Calculated properties

DFT-r2SCAN run on antifluorite dilithium selenide(111), Li-terminated, with Se beneath finished: computed gap at face = 3.48 eV
r²SCAN+rVV10 run on strontium dibromide(100) (space group Pnma), Br-terminated, with Br and Sr beneath finished: computed gap at face = 5.08 eV
DFT-r2SCAN run on SrMg5P4(10-10) (space group P-3m1), terminated by a half-occupied layer of Mg2P2, with a half-occupied layer of Mg2P2 and SrMg beneath finished: computed gap at face = 1.23 eV
r²SCAN+rVV10 run on C3H4KN3OS3(011) (space group P-1), terminated by H (out of HN), with S (out of HS), H (out of HS), N (out of HN) and C beneath finished: computed gap at face = 2.49 eV
DFT-r2SCAN run on Bi2TeO6 (space group Cmce), (110) surface, ending in half a plane of TeO2 over O finished: computed gap at face = 1.47 eV
DFT-r2SCAN run on tetragonal dialuminum trisulfide(112), terminated by a half-occupied layer of AlS2, with AlS2 and S beneath finished: computed gap at face = 2.07 eV
DFT-r2SCAN run on brannerite-type zinc metavanadate(201) (space group C2/m), O-terminated, with O beneath finished: computed gap at face = 2.46 eV
r²SCAN+rVV10 run on C6H8CdI2N4 (space group C2/c), (001) surface, ending in H over CH finished: computed gap at face = 3.80 eV